DFT results

r²SCAN predicts that Ta3O2 (space group Aem2) has a bulk modulus of 203 GPa.
MACE-MPA-0 (machine-learned potential) gives In3Co2Ta3 (space group P-62m) a bulk modulus of 160 GPa.
r²SCAN gives Ga3Co2Ti3 (space group P4/mmm) a bulk modulus of 135 GPa.
r²SCAN predicts that Fe4PrB4 (space group P42/n) has a bulk modulus of 156 GPa.
r2SCAN+U predicts that W2NiLi2O8 (space group P-1) has a bulk modulus of 126 GPa.
PBEsol predicts that GaYO3 (space group R3c) has a bulk modulus of 146 GPa.
PET-OMAD-S (machine-learned potential) predicts that Mo2WAl (space group Fm-3m) has a bulk modulus of 224 GPa.
r²SCAN predicts that Pt3Y7 (space group P63mc) has a bulk modulus of 63 GPa.
r²SCAN predicts that CoGa2Al (space group Cmcm) has a bulk modulus of 118 GPa.
PBEsol gives Ti4C2SnPb (space group P2/m) a bulk modulus of 132 GPa.
r²SCAN gives YZnSi (space group P-6m2) a bulk modulus of 92 GPa.
LDA gives ordered Sc0.5Al0.5N (space group P-4m2) a bulk modulus of 175 GPa.
r²SCAN gives Ca2P2Se6 (space group P21/c) a bulk modulus of 34 GPa.
r²SCAN predicts that Mn2Ca9N8 (space group Cm) has a bulk modulus of 62 GPa.
r²SCAN predicts that VSnS2 (space group R-3m) has a bulk modulus of 62 GPa.
PBEsol predicts that HfVTi2N4 (space group I4/mmm) (remark: not the ground state; doubtful) has a bulk modulus of 297 GPa.
r2SCAN+rVV10 predicts that Bi2Y2Cs2S (space group I4/mmm) has a bulk modulus of 28 GPa.
r²SCAN gives Ir2FeW (space group I4/mmm) a bulk modulus of 309 GPa.
r²SCAN predicts that ZnCu2SiSe2S2 (space group C2) has a bulk modulus of 78 GPa.
r²SCAN predicts that Fe2GdB2 (space group I4/mmm) has a bulk modulus of 139 GPa.
WC predicts that InAgSeS (space group R3m) ((1+1) SL) has a bulk modulus of 78 GPa.
r²SCAN gives Ti10Ge7 (space group P-31m) a bulk modulus of 139 GPa.
r²SCAN gives La2AlSi (space group Amm2) a bulk modulus of 57 GPa.
PET-MAD-S 1.6 (machine-learned potential) gives ScRhGa (space group P-6m2) a bulk modulus of 121 GPa.
r²SCAN gives MgSr2Na4Si2N6 (space group C2/m) a bulk modulus of 84 GPa.
PBEsol predicts that Cr5Au3 (space group P4/mmm) (remark: doubtful) has a bulk modulus of 148 GPa.
r²SCAN predicts that CrTi5 (space group Cmmm) has a bulk modulus of 105 GPa.
r2SCAN+rVV10 gives Al2BaAs2 (space group P21/c) a bulk modulus of 45 GPa.
r²SCAN predicts that NpCrOS2 (space group C2/m) has a bulk modulus of 112 GPa.
EAM (force field) predicts that hexagonal close-packed aluminium has a bulk modulus of 82 GPa. In experiments on Al (Fm-3m), the bulk modulus is 75 GPa (293 K).
r2SCAN+rVV10 predicts that SnPdSe4 (space group C2/m) has a bulk modulus of 44 GPa.
SevenNet-0 (machine-learned potential) predicts that Sc6TeSe12 (space group R-3) has a bulk modulus of 56 GPa.